Simulation summary

| compound | symmetry | theory | result |
|---|---|---|---|
| monoclinic Y6PTe5 | C2/m | r2SCAN+rVV10 | average Bader volume per Y atom 17.0 Å³; average Bader volume per P atom 32.4 Å³; average Bader volume per Te atom 40.5 Å³ |
| trigonal VMgCaF6 | P-31c | r2SCAN+U | average Bader volume per Ca atom 12.0 Å³; average Bader volume per Mg atom 4.4 Å³; average Bader volume per V atom 10.5 Å³; average Bader volume per F atom 15.0 Å³ |
| trigonal CrInTeO6 | P-31c | r2SCAN+U | average Bader volume per In atom 11.8 Å³; average Bader volume per Cr atom 7.6 Å³; average Bader volume per Te atom 8.4 Å³; average Bader volume per O atom 12.5 Å³ |
| triclinic Mn6MgBa10O24F2 | P1 | r2SCAN+U | average Bader volume per Ba atom 24.9 Å³; average Bader volume per Mg atom 5.1 Å³; average Bader volume per Mn atom 8.4 Å³; average Bader volume per O atom 16.9 Å³; average Bader volume per F atom 18.0 Å³ |
| tetragonal Ir3MgCa2Ge4 | P-4m2 | r2SCAN meta-GGA | average Bader volume per Ca atom 13.4 Å³; average Bader volume per Mg atom 5.8 Å³; average Bader volume per Ir atom 26.0 Å³; average Bader volume per Ge atom 18.9 Å³ |
| monoclinic C14H12CdN6O2S2 | P21/c | r2SCAN+rVV10 | average Bader volume per Cd atom 15.5 Å³; average Bader volume per C atom 9.7 Å³; average Bader volume per O atom 17.8 Å³; average Bader volume per N atom 16.7 Å³; average Bader volume per H atom 4.8 Å³; average Bader volume per S atom 30.6 Å³ |
| tetragonal AuPt2LaSi | P4/nmm | r2SCAN meta-GGA | average Bader volume per La atom 20.1 Å³; average Bader volume per Pt atom 22.9 Å³; average Bader volume per Au atom 20.8 Å³; average Bader volume per Si atom 10.5 Å³ |
| tetragonal CrRh2Ge | I4/mmm | r2SCAN meta-GGA | average Bader volume per Rh atom 15.8 Å³; average Bader volume per Cr atom 9.7 Å³; average Bader volume per Ge atom 13.1 Å³ |
| monoclinic InIr2Si | P2/m | r2SCAN meta-GGA | average Bader volume per Ir atom 19.0 Å³; average Bader volume per In atom 15.8 Å³; average Bader volume per Si atom 7.2 Å³ |
| orthorhombic PbCa2Se3 | Immm | r2SCAN+rVV10 | average Bader volume per Ca atom 14.1 Å³; average Bader volume per Pb atom 24.8 Å³; average Bader volume per Se atom 36.4 Å³ |
| Mg5Pt2Ga5 | C2/m | r2SCAN meta-GGA | average Bader volume per Mg atom 6.7 Å³; average Bader volume per Pt atom 29.9 Å³; average Bader volume per Ga atom 24.7 Å³ |
| SrScRh6B4 | Pmmm | r2SCAN meta-GGA | average Bader volume per Sr atom 15.7 Å³; average Bader volume per Sc atom 11.4 Å³; average Bader volume per Rh atom 16.4 Å³; average Bader volume per B atom 7.6 Å³ |
| monoclinic Sm3OSF5 | Pm | r2SCAN meta-GGA | average Bader volume per Sm atom 14.7 Å³; average Bader volume per O atom 12.5 Å³; average Bader volume per S atom 24.9 Å³; average Bader volume per F atom 12.8 Å³ |
| monoclinic BiNaO2 | C2/c | r2SCAN meta-GGA | average Bader volume per Na atom 8.7 Å³; average Bader volume per Bi atom 20.5 Å³; average Bader volume per O atom 16.5 Å³ |
| Pd12PtBi3 | P4/mmm | r2SCAN meta-GGA | average Bader volume per Pd atom 16.1 Å³; average Bader volume per Pt atom 17.8 Å³; average Bader volume per Bi atom 18.5 Å³ |
| monoclinic ZrNaRbO3 | C2/c | r2SCAN meta-GGA | average Bader volume per Rb atom 26.0 Å³; average Bader volume per Na atom 8.5 Å³; average Bader volume per Zr atom 11.4 Å³; average Bader volume per O atom 18.3 Å³ |